Computed values

Crystal	Symmetry	Method	Remark	Result
ordered Mo₀.₅W₀.₅N	P4/mmm	PBEsol	-	volume of the conventional unit cell 39.73 Å³; number of atoms in the cell 4
LiGa3O2N2	Pmc21	HSE06	-	unit cell volume 177.4 Å³; number of atoms in the cell 16; volume per atom 11.09 Å³
ZrTiClF₅	I4mm	PBEsol	not the ground state	unit-cell volume (16 atoms) 294.8 Å³
HfFeAl₅	P4/mmm	PBEsol	-	unit cell volume 110.4 Å³; number of formula units Z 1
AgPCO	P2₁/m	r2SCAN+D3(BJ)	-	cell volume V (Z = 2) 152.8 Å³
Li3AlGa2O6	Cm	PBEsol	-	unit cell volume (Z = 2) 253.4 Å³
Cu₂MnSe₄	Imma	r2SCAN	-	unit cell volume 553.3 Å³; number of formula units Z 4
gamma-CuBr	-	optB88-vdW	-	volume of the conventional unit cell (8 atoms) 186.1 Å³
zinc-blende GaP	F-43m	SCAN	-	conventional cell volume 162.2 Å³; number of formula units Z 4
SnHg₃SeTe₃	R3m	PET-OMAD-S (machine-learned potential)	-	volume of the unit cell (hexagonal axes) 640.2 Å³; number of formula units Z 3
GeSb₂Se₂Te₂	I4̄m2	PBE	-	unit cell volume (Z = 2) 419.1 Å³
GeSi₃	R3m	PBEsol	-	unit cell volume (hexagonal axes) 247.6 Å³; number of formula units Z 3